Simulation summary

FrIn4Br5 [C2/m, #12] | r2SCAN+rVV10 | formation energy relative to the convex hull: 88 meV/atom | density ρ: 4.77 g/cm3 | E_form (SOC): -0.906 eV/atom
PbZnInCl5 [C2/c, #15] | r2SCAN+rVV10 | formation energy relative to the convex hull: 56 meV/atom | cohesive energy: 3.03 eV/atom | density ρ: 3.90 g/cm3 | E_form (SOC): -1.237 eV/atom
gordonite (MgAl2(PO4)2(OH)2·8H2O) | DFT (r2SCAN) | formation energy relative to the convex hull: 0.0 meV/atom | cohesive energy: 4.35 eV/atom | density ρ: 2.25 g/cm3 [experiment: density 2.23 g/cm³ (gordonite)]
C15H10CdO6 [P2/c, #13] | r2SCAN+rVV10 | formation energy relative to the convex hull: 177 meV/atom | cohesive energy: 5.33 eV/atom | density ρ: 2.16 g/cm3
Sr3LaMn2W2O12 [P1, #1] | r2SCAN+U | formation energy relative to the convex hull: 12 meV/atom | density ρ: 6.82 g/cm3
CaMnF5 [P2_1/c, #14] | r2SCAN+U | formation energy relative to the convex hull: 0.0 meV/atom | density ρ: 3.16 g/cm3
AgAlGeS4 [I-4, #82] | DFT (r2SCAN) | formation energy relative to the convex hull: 8 meV/atom | cohesive energy: 3.85 eV/atom | density ρ: 3.50 g/cm3
RbBa2P5O15 [Pc] | DFT (r2SCAN) | formation energy relative to the convex hull: 5 meV/atom | cohesive energy: 5.47 eV/atom | density ρ: 3.60 g/cm3
Ag2Mo3O9(SeO3) [P21/c] | DFT (r2SCAN) | formation energy relative to the convex hull: 5 meV/atom | cohesive energy: 4.85 eV/atom | density ρ: 5.11 g/cm3
C2H12Cl4N4O2OsS2 [P-4] | r2SCAN+rVV10 | formation energy relative to the convex hull: 126 meV/atom | cohesive energy: 3.85 eV/atom | density ρ: 2.69 g/cm3 | E_form (SOC): -0.581 eV/atom
BaLa2Se4 [Pnma, #62] | r2SCAN+rVV10 | formation energy relative to the convex hull: 6 meV/atom | cohesive energy: 5.45 eV/atom | density ρ: 5.61 g/cm3
FeTiV4O12 [C2, #5] | r2SCAN+U | formation energy relative to the convex hull: 62 meV/atom | density ρ: 3.38 g/cm3
CsCaHCl2 [P4/mmm, #123] | r2SCAN+rVV10 | formation energy relative to the convex hull: 49 meV/atom | cohesive energy: 3.57 eV/atom | density ρ: 3.03 g/cm3
CsAuCl2 [R-3m, #166] | r2SCAN+rVV10 | formation energy relative to the convex hull: 167 meV/atom | cohesive energy: 3.05 eV/atom | density ρ: 3.53 g/cm3 | E_form (SOC): -1.227 eV/atom
Cs3HgZn2F9 [P-3m1] | DFT (r2SCAN) | formation energy relative to the convex hull: 13 meV/atom | cohesive energy: 3.48 eV/atom | density ρ: 6.17 g/cm3 | E_form (SOC): -2.580 eV/atom
Cs3TlAu6S5 [P31m, #157] | r2SCAN+rVV10 | formation energy relative to the convex hull: 19 meV/atom | cohesive energy: 3.48 eV/atom | density ρ: 6.88 g/cm3 | E_form (SOC): -0.590 eV/atom
KTl2GaCl6 [P-3m1, #164] | r2SCAN+rVV10 | formation energy relative to the convex hull: 65 meV/atom | cohesive energy: 3.15 eV/atom | density ρ: 3.86 g/cm3 | E_form (SOC): -1.457 eV/atom
HgC12N6H8Br2 [P-1, #2] | r2SCAN+rVV10 | formation energy relative to the convex hull: 337 meV/atom | cohesive energy: 4.87 eV/atom | density ρ: 2.81 g/cm3 | E_form (SOC): 0.083 eV/atom
Ba2MnNbO6 [Pnma, #62] | r2SCAN+U | formation energy relative to the convex hull: 1 meV/atom | density ρ: 6.40 g/cm3
Ba4MnPu3O12 [Fmm2] | DFT (r2SCAN) | formation energy relative to the convex hull: 75 meV/atom | cohesive energy: 5.85 eV/atom | density ρ: 7.99 g/cm3 | E_form (SOC): -3.131 eV/atom
ordered In1.5Ga0.5O3 [R-3, #148] | DFT (r2SCAN) | formation energy relative to the convex hull: 20 meV/atom | cohesive energy: 4.60 eV/atom | density ρ: 6.94 g/cm3
Hg2ZnO2(SeO4) [P-1, #2] | DFT (r2SCAN) | formation energy relative to the convex hull: 0.0 meV/atom | cohesive energy: 3.01 eV/atom | density ρ: 7.49 g/cm3 | E_form (SOC): -0.814 eV/atom
LuWO4Cl [C2/m, #12] | DFT (r2SCAN) | formation energy relative to the convex hull: 5 meV/atom | cohesive energy: 6.36 eV/atom | density ρ: 6.49 g/cm3 | E_form (SOC): -2.784 eV/atom
Zn2VO3(PO4) [Cm, #8] | DFT (r2SCAN) | formation energy relative to the convex hull: 6 meV/atom | cohesive energy: 5.02 eV/atom | density ρ: 4.33 g/cm3
K3Sc3SnS8 [R-3m, #166] | DFT (r2SCAN) | formation energy relative to the convex hull: 3 meV/atom | cohesive energy: 4.50 eV/atom | density ρ: 2.84 g/cm3 | E_form (SOC): -1.731 eV/atom
Rb2TlSbO4 [I-4] | DFT (r2SCAN) | formation energy relative to the convex hull: 79 meV/atom | cohesive energy: 3.63 eV/atom | density ρ: 5.20 g/cm3 | E_form (SOC): -1.418 eV/atom
CaMg2At6 [C2/m, #12] | r2SCAN+rVV10 | formation energy relative to the convex hull: 10 meV/atom | density ρ: 6.31 g/cm3 | E_form (SOC): -1.015 eV/atom
Ag2Ni2TeO6 [C2/m] | r2SCAN+U | formation energy relative to the convex hull: 19 meV/atom | density ρ: 6.73 g/cm3 | E_form (SOC): -0.966 eV/atom
CsNa2TeCl [Cmcm] | r2SCAN+rVV10 | formation energy relative to the convex hull: 13 meV/atom | cohesive energy: 2.96 eV/atom | density ρ: 3.39 g/cm3 | E_form (SOC): -1.587 eV/atom
AgTiMoO6 [P1, #1] | DFT (r2SCAN) | formation energy relative to the convex hull: 82 meV/atom | cohesive energy: 5.36 eV/atom | density ρ: 5.32 g/cm3
BaYBr5 [C2/c, #15] | r2SCAN+rVV10 | formation energy relative to the convex hull: 85 meV/atom | cohesive energy: 4.22 eV/atom | density ρ: 4.26 g/cm3
CeThN3H [P3m1, #156] | DFT (r2SCAN) | formation energy relative to the convex hull: 16 meV/atom | cohesive energy: 5.84 eV/atom | density ρ: 8.31 g/cm3 | E_form (SOC): -1.411 eV/atom